Calculations on the NaCl-type ZrAs (100) surface with r2SCAN+rVV10 yield a work function of 3.8 eV.
Calculations on the intermetallic Ti4Zn3Ga (100) surface in Pmmm (terminated by 4 Ti over Zn3Ga) with r2SCAN meta-GGA yield a work function of 4.0 eV.
With r2SCAN meta-GGA, we obtain for the (101) face of zirconium niobium carbide Zr2Nb2C3 in C2/m a work function of 3.6 eV.
With r2SCAN meta-GGA, we obtain for the intermetallic BaAu2 (10-11) surface in P6/mmm a work function of 2.8 eV.
Calculations on the intermetallic Nb2Ir2In (100) surface in P4/mbm (11.5 Å film) with r2SCAN meta-GGA yield a work function of 4.2 eV.
With r2SCAN+rVV10, we obtain for the (10-10) surface of Mn3Cr2Te8 in P-3m1 (ending in half a plane of Te over 2 Mn) a work function of 5.2 eV.
With r2SCAN+rVV10, we obtain for the (01-18) face of strontium nitride Sr2N in R-3m a work function of 2.7 eV.
Calculations on the PrGeSi (001) surface in Imma with r2SCAN meta-GGA yield a work function of 4.4 eV.